DFT results

We ran r2SCAN with HSE06's shift on amorphous As18Sb39Te43 (remark: a learned potential made the glass) and found that its n at 1550 nm is 5.105. When amorphous Sb9Si29Sn8Te54 is calculated with r2SCAN with HSE06's shift (remark: a learned potential made the glass), the n at 1550 nm is 3.597. When amorphous As20Ge21S59 is calculated with r2SCAN with HSE06's shift (remark: a learned potential made the glass), the n at 1550 nm is 2.312. When amorphous Ge30Se21Te49 is calculated with r2SCAN with HSE06's shift (remark: a learned potential made the glass), the n at 1550 nm is 3.757. When amorphous Ge30Sb8Se35Te27 is calculated with r2SCAN with HSE06's shift (remark: a learned potential made the glass), the n at 1550 nm is 3.419. When amorphous Ge27Se57S16 is calculated with r2SCAN with HSE06's shift (remark: a learned potential made the glass), the n at 1550 nm is 2.326.